Formula, Symmetry, Case, Theory, Remark, Surface energy γ [J m⁻²]
MgGa2SnAs4(110) surface, "I-42m, tetragonal", half a layer of Ga2As2 termination above MgSnAs2, r2SCAN+rVV10, -, 1.06
Ga4Al2P4S3(010) surface, "Imm2, orthorhombic", -, r²SCAN, -, 0.77
CuMgInTe3(51-2) surface, "Cm, monoclinic", -, r2SCAN+rVV10, -, 0.47
YbZnIn(0001) surface, "P63/mmc, hexagonal", half a layer of Yb termination above ZnIn, r²SCAN, -, 0.94
Co7Ge2(100) surface, "P21/m, monoclinic", -, r²SCAN, -, 1.60
La3InN2, P63/mmc, (10-12) surface, r²SCAN, -, 0.69
Ti2B2C(10-11) surface, "P63/mmc, hexagonal", -, GGA-PBEsol, -, 3.59
MgIn2Se4(101) surface, "I-42m, tetragonal", 10.3 Å thick film, r2SCAN+SOC, doubtful: it includes the strain energy of another functional's geometry, 0.49
BaSr2ZnO4, Cmcm, "(130) surface, ending in half a plane of Zn over Ba", r²SCAN, -, 0.61
SrMn2Co2Al2Ge2, I4mm, (001) surface, r²SCAN, -, 0.98
Sc2TiAl6(112) surface, "I41/amd, tetragonal", -, r²SCAN, -, 1.55
CoAu2AgIn(11-20) surface, "P3m1, trigonal", 4.3 Å thick film, r²SCAN, "doubtful: the cells may differ in a second way, such as a distortion that only some of them made, so their differences needn't come from the stated change", 0.79
Ca2Ru2O7, Fd-3m, (111) surface, r²SCAN, may be polar, 1.21
Be3GePN5(311) surface, "C2, monoclinic", -, r²SCAN, may be polar, 2.77
AgSnTe2(001) surface, "P4/mmm, tetragonal", -, r2SCAN+rVV10, -, 0.39
Pb16Zn4Ti3GeNb8O48(021) surface, "Cm, monoclinic", -, r²SCAN, perhaps lowered by a distortion, 0.83
Mg3VO4(100) surface, "I4/mmm, tetragonal", -, r2SCAN+U, -, 1.16
Sr2Pt4In3(111) surface, "Cmce, orthorhombic", -, r²SCAN, -, 0.93
AgPtF5(010) surface, "C2/c, monoclinic", 2 F termination above Ag, r²SCAN, -, 0.13
MgPtAl2O6(10-17) surface, "R3, rhombohedral", -, r²SCAN, may be polar, 1.79
Mg2HfSn2Se8(11-1) surface, "C2/m, monoclinic", -, r2SCAN+rVV10, -, 0.46
SrMgCo2F8(011) surface, "P2/m, monoclinic", half a layer of MgF2 termination above F, r2SCAN+U, -, 0.43
Ba3NiSb2O9, P-3m1, (10-12) surface, r²SCAN, may be polar, 1.18
TaRuSi(010) surface, "P21/m, monoclinic", 3.7 Å thick film, HISS+SOC, doubtful: it includes the strain energy of another functional's geometry, 2.89